| compound | symmetry | method | result |
|---|---|---|---|
| Hf3N8Si3 | Pm | WC | unit cell volume (Z = 1) 187.1 Å³ |
| LuN2Zr | R-3m | DFT-r2SCAN | unit cell volume (hexagonal axes) 150.5 Å³; number of formula units Z 3 |
| Co2TiSi2 | I4/mmm | DFT-HSE06 | unit cell volume 123.6 Å³; number of formula units Z 2 |
| At4MgSn | C2/m | HSE06+D3 | unit cell volume (12 atoms) 498.5 Å³ |
| Mn13PSi21Zn | C2 | DFT-r2SCAN | unit cell volume 1691 Å³; number of atoms in the cell 144 |
| CsCl-type LaIn | Pm-3m | PET-OMAD-S (machine-learned potential) | unit cell volume (Z = 1) 58.56 Å³; volume per atom 29.28 Å³ |
| matlockite-type BaClF | P4/nmm | DFT-r2SCAN | unit cell volume 140.5 Å³; number of atoms in the cell 6 |
| CdHfN2 | R-3m | DFT-r2SCAN | unit cell volume (hexagonal axes) 152.1 Å³; number of atoms in the cell 12 |